{"formula": "ZnSr₂N₂", "sg": "I4/mmm, no. 139", "case": "Zn_N, at the chemical potential limit most favorable to the defect", "xc": "r2SCAN with HSE06 band edges", "formation energy ΔE_f with the Fermi level at the center of the bandgap [eV]": 2.04}
{"formula": "monoclinic Cu2GeS3", "sg": "Cc", "case": "Ge on S's site, site 4a at 0.38 0.08 0.13, in the growth that favours it most", "xc": "r2SCAN with HSE06 band edges", "remark": "further charges may be stable", "formation energy ΔE_f with the Fermi level at the center of the bandgap [eV]": 1.14}
{"formula": "InZn₂CuSe₄", "sg": "I-42m, no. 121", "case": "Cu_Zn, at the chemical potential limit most favorable to the defect", "xc": "r2SCAN with HSE06 band edges", "formation energy ΔE_f with the Fermi level at the center of the bandgap [eV]": 0.15}
{"formula": "double perovskite PtZnLa₂O₆", "case": "Oᵢ, at the chemical potential limit most favorable to the defect", "xc": "r2SCAN with HSE06 band edges", "remark": "further charges may be stable", "formation energy ΔE_f with the Fermi level at the center of the bandgap [eV]": 2.81}
{"formula": "Ag₃P₁₁", "sg": "Cm, no. 8", "case": "C_P, 4b site (0.33, 0.28, 0.27), under growth conditions most favorable to the defect", "xc": "r2SCAN with HSE06 band edges", "formation energy ΔE_f with the Fermi level at the center of the bandgap [eV]": 1.42}
{"formula": "Ba2PtZrO6", "sg": "Fm-3m", "case": "Al on Zr's site, in the growth that favours it most", "xc": "r2SCAN with HSE06 band edges", "remark": "further charges may be stable", "formation energy ΔE_f with the Fermi level at the center of the bandgap [eV]": 1.00}
{"formula": "B₆O", "sg": "R-3m, no. 166", "case": "C_O, at the chemical potential limit most favorable to the defect", "xc": "r2SCAN with HSE06 band edges", "remark": "further charges may be stable", "formation energy ΔE_f with the Fermi level at the center of the bandgap [eV]": 0.34}
{"formula": "zircon-type VLuO₄", "sg": "I4₁/amd, no. 141", "case": "v_Lu, at the chemical potential limit most favorable to the defect", "xc": "r2SCAN with HSE06 band edges", "remark": "further charges may be stable", "formation energy ΔE_f with the Fermi level at the center of the bandgap [eV]": 4.95}